Calculated properties

Calculations on Ba2 Cu2 O4 S1 Se2 in C2 with the study of doping limits (r2SCAN, against HSE06's band edges) yield a p-type pinning level E_pin − E_VBM of 0.07 eV and an n-type Fermi-level limit below E_C of 1.84 eV.

Calculations on the (100) Ca1 Ge2 Ir1 Mn1 surface in I-4m2 (6.0 Å film) with v2-sregTM yield a work function Φ of 3.89 eV.

Calculations on Ga1 Te8 V4 in F-43m with HSE06 hybrid DFT yield a calculated bandgap of 0.00 eV.

With r2SCAN meta-GGA, we obtain for La3 Ni8 Sc1 in R3m a real part of the relative permittivity at 633 nm of -0.69 and an ε″(633 nm) of 27.

Calculations on Cl3 O10 Se2 Tb5 in C2/m with r2SCAN meta-GGA yield an elastic modulus c44 of 15.9 GPa, an elastic modulus c55 of 18.9 GPa, an elastic modulus c66 of 46.5 GPa, an elastic modulus c15 of 9.9 GPa, an elastic modulus c25 of 10.6 GPa and an elastic modulus c35 of 20.5 GPa.

Calculations on the (10-11) Ir1 O3 surface in P6_322 (top layer O, then O, O and Ir and, on the other side, top layer O, then O and Ir) with r2SCAN meta-GGA yield a mean E_surf of 1.25 J/m2 and an average tensile surface stress (τ_11 + τ_22)/2 of 0.5 N/m.

Calculations on valence-band holes in O7 Sr2 V2 in C2/m with r2SCAN with spin–orbit coupling yield a S at carrier concentration 1e+18 cm⁻³ and T = 900 K of 832 μV K⁻¹, a S at carrier concentration 1e+19 cm⁻³ and T = 900 K of 633 μV K⁻¹, a S at carrier concentration 1e+20 cm⁻³ and T = 900 K of 435 μV K⁻¹ and a S at carrier concentration 1e+21 cm⁻³ and T = 900 K of 242 μV K⁻¹.

With r2SCAN meta-GGA, we obtain for the (100) monoclinic LaTaO4 surface in P2_1/c (top layer O, then LaO) a shift of the outer O atoms toward the vacuum, relative to the slab midplane of -0.06 Å.

With vdW-DF-C09, we obtain for the (100) Ir1 Mn1 P2 Sr1 surface in I-4m2 (7.9 Å film) (remark: doubtful: it includes the strain energy of another functional's geometry) a specific surface energy of 1.75 J/m2.

Calculations on an As vacancy (V_As) in As6 Ca8 Sr1 in R-3 with r2SCAN+rVV10 with HSE06 band edges (remark: further charges may be stable) yield a zero-phonon line (ZPL) for electron capture at q = +2 of 1.39 eV, a d_FC (electron capture, initial charge state +2) of 0.29 eV, a mean phonon energy E_ph for capture of an electron by the +2 charge state of 22 meV, a lower bound on the Huang–Rhys factor S for electron capture in charge state +2 of 13.2, a classical activation energy for non-radiative electron capture by a centre of charge +2 of 1.05 eV and an E_em (radiative e⁻ capture, initial charge +2) of 1.10 eV.

Calculations on As3 Ga6 P2 Sb1 in P3m1 with MS1 yield an average volume per atom of 23.1 Å³/atom.

With r2SCAN+rVV10, we obtain for the (010) surface of GaTeI in Pnma a surface ionization potential (IP) of 5.98 eV.

Calculations on Ca3SnTe4 in Cmmm with r2SCAN+rVV10 yield an elastic modulus c44 of 17.5 GPa, an elastic modulus c55 of 45.7 GPa and an elastic modulus c66 of 17.7 GPa.

With r2SCAN+rVV10, we obtain for Cs4CePm3S8 in R-3m an energy offset ΔE to the next same-spin valence band of 1.96 eV and a separation of the valence-band edges of the two spin channels of 1.94 eV.

Calculations on Co6 Nb3 Ta4 in R-3m with r2SCAN meta-GGA yield a density of states at the Fermi energy including spin-orbit interaction of 0.91 per eV per atom and a cohesive energy E_c including the spin-orbit interaction of 6.02 eV atom⁻¹.

Calculations on Al2 Cs3 P3 in P2_1/m with r2SCAN+rVV10 yield a CBM effective mass of 0.51 m_e.